DFT results

* W₃Ta (No. 123): DFT-PBEsol unit cell volume 64.36 Å³, number of atoms in the cell 4